manganese zirconium oxide (MnZrO3) (R3c, no. 161) (T = 600 K) was studied in r2SCAN+U, where its frequency at which the normalised accumulated lattice thermal conductivity reaches 50% equals 69 cm⁻¹ and its frequency at which the normalised accumulated lattice thermal conductivity reaches 90% equals 199 cm⁻¹.

potassium zirconium telluride (K4ZrTe4) (P42/nmc, no. 137) (T = 300 K) was studied in r2SCAN+rVV10, where its frequency at which the normalised accumulated lattice thermal conductivity reaches 50% equals 17 cm⁻¹ and its frequency at which the normalised accumulated lattice thermal conductivity reaches 90% equals 47 cm⁻¹.

Within r2SCAN meta-GGA, intermetallic RuAl2 (I4/mmm, no. 139) (T = 600 K) is found to have a frequency at which the normalised accumulated lattice thermal conductivity reaches 50% of 137 cm⁻¹ and a frequency at which the normalised accumulated lattice thermal conductivity reaches 90% of 306 cm⁻¹.

MgIn2Te4 (I-4) (at 600 K) was studied in r2SCAN+rVV10, where its frequency at which the normalised accumulated lattice thermal conductivity reaches 50% equals 26 cm⁻¹ and its frequency at which the normalised accumulated lattice thermal conductivity reaches 90% equals 52 cm⁻¹.

Within r2SCAN meta-GGA, AgInW2O8 (C2/c) (at 600 K) is found to have a frequency at which the normalised accumulated lattice thermal conductivity reaches 50% of 54 cm⁻¹ and a frequency at which the normalised accumulated lattice thermal conductivity reaches 90% of 474 cm⁻¹.

Within r2SCAN meta-GGA, Cu9SbAs2S12 (I-42m, no. 121) (T = 300 K) is found to have a frequency at which the normalised accumulated lattice thermal conductivity reaches 50% of 42 cm⁻¹ and a frequency at which the normalised accumulated lattice thermal conductivity reaches 90% of 71 cm⁻¹.

chalcopyrite BeSnAs2 (I-42d) (at 300 K) was studied in r2SCAN meta-GGA, where its frequency at which the normalised accumulated lattice thermal conductivity reaches 50% equals 49 cm⁻¹ and its frequency at which the normalised accumulated lattice thermal conductivity reaches 90% equals 123 cm⁻¹.

magnesium nickel oxide (MgNi2O4) (I41/amd, no. 141) (T = 300 K) was studied in r2SCAN+U, where its frequency at which the normalised accumulated lattice thermal conductivity reaches 50% equals 84 cm⁻¹ and its frequency at which the normalised accumulated lattice thermal conductivity reaches 90% equals 247 cm⁻¹.

Within r2SCAN+rVV10, lanthanum copper telluride (LaCuTe2) (P21/c, no. 14) (T = 300 K) is found to have a frequency at which the normalised accumulated lattice thermal conductivity reaches 50% of 29 cm⁻¹ and a frequency at which the normalised accumulated lattice thermal conductivity reaches 90% of 73 cm⁻¹.

Within r2SCAN meta-GGA, strontium magnesium titanium nitride (SrMg3TiN4) (Cm, no. 8) (T = 600 K) is found to have a frequency at which the normalised accumulated lattice thermal conductivity reaches 50% of 97 cm⁻¹ and a frequency at which the normalised accumulated lattice thermal conductivity reaches 90% of 356 cm⁻¹.

zirconium iron nickel antimonide (Zr2FeNiSb2) (R3m, no. 160) (T = 300 K) was studied in r2SCAN meta-GGA, where its frequency at which the normalised accumulated lattice thermal conductivity reaches 50% equals 93 cm⁻¹ and its frequency at which the normalised accumulated lattice thermal conductivity reaches 90% equals 157 cm⁻¹.

Within r2SCAN+rVV10, I-copper tungsten selenide (T = 600 K) is found to have a frequency at which the normalised accumulated lattice thermal conductivity reaches 50% of 39 cm⁻¹ and a frequency at which the normalised accumulated lattice thermal conductivity reaches 90% of 83 cm⁻¹.

ScSnMoO6 (P42nm) (at 300 K) was studied in r2SCAN+U, where its frequency at which the normalised accumulated lattice thermal conductivity reaches 50% equals 81 cm⁻¹ and its frequency at which the normalised accumulated lattice thermal conductivity reaches 90% equals 206 cm⁻¹.

Within r2SCAN meta-GGA, SrMoO4 (Cmcm) (at 300 K) is found to have a frequency at which the normalised accumulated lattice thermal conductivity reaches 50% of 52 cm⁻¹ and a frequency at which the normalised accumulated lattice thermal conductivity reaches 90% of 127 cm⁻¹.

gamma′-gallium(II) selenide (T = 300 K) was studied in r2SCAN+rVV10, where its frequency at which the normalised accumulated lattice thermal conductivity reaches 50% equals 52 cm⁻¹ and its frequency at which the normalised accumulated lattice thermal conductivity reaches 90% equals 105 cm⁻¹.

Al2SiSe (I-42d, no. 122) (T = 600 K) was studied in r2SCAN meta-GGA, where its frequency at which the normalised accumulated lattice thermal conductivity reaches 50% equals 63 cm⁻¹ and its frequency at which the normalised accumulated lattice thermal conductivity reaches 90% equals 131 cm⁻¹.

magnesium vanadium oxide (MgVO3) (Cmcm, no. 63) (T = 600 K) was studied in r2SCAN+U, where its frequency at which the normalised accumulated lattice thermal conductivity reaches 50% equals 73 cm⁻¹ and its frequency at which the normalised accumulated lattice thermal conductivity reaches 90% equals 491 cm⁻¹.

intermetallic FeAl6 (Cmcm, no. 63) (T = 600 K) was studied in r2SCAN meta-GGA, where its frequency at which the normalised accumulated lattice thermal conductivity reaches 50% equals 96 cm⁻¹ and its frequency at which the normalised accumulated lattice thermal conductivity reaches 90% equals 272 cm⁻¹.

Within r2SCAN meta-GGA, chalcopyrite beryllium silicon nitride (I-42d, no. 122) (T = 600 K) is found to have a frequency at which the normalised accumulated lattice thermal conductivity reaches 50% of 233 cm⁻¹ and a frequency at which the normalised accumulated lattice thermal conductivity reaches 90% of 530 cm⁻¹.

Within r2SCAN+U+rVV10, KMgTiCl6 (C2/c) (at 300 K) is found to have a frequency at which the normalised accumulated lattice thermal conductivity reaches 50% of 38 cm⁻¹ and a frequency at which the normalised accumulated lattice thermal conductivity reaches 90% of 130 cm⁻¹.

Na3Sc(BO3)2 (P21/c) (at 300 K) was studied in r2SCAN meta-GGA, where its frequency at which the normalised accumulated lattice thermal conductivity reaches 50% equals 79 cm⁻¹ and its frequency at which the normalised accumulated lattice thermal conductivity reaches 90% equals 380 cm⁻¹.

platinum dinitrate (Pt(NO3)2) (P21/c, no. 14) (T = 300 K) was studied in r2SCAN+rVV10, where its frequency at which the normalised accumulated lattice thermal conductivity reaches 50% equals 42 cm⁻¹.

chromium vanadium sulfide (CrVS3) (P21/m, no. 11) (T = 300 K) was studied in r2SCAN meta-GGA, where its frequency at which the normalised accumulated lattice thermal conductivity reaches 50% equals 73 cm⁻¹ and its frequency at which the normalised accumulated lattice thermal conductivity reaches 90% equals 170 cm⁻¹.

CuUO4 (P21/c) (at 300 K) was studied in r2SCAN meta-GGA, where its frequency at which the normalised accumulated lattice thermal conductivity reaches 50% equals 56 cm⁻¹ and its frequency at which the normalised accumulated lattice thermal conductivity reaches 90% equals 157 cm⁻¹.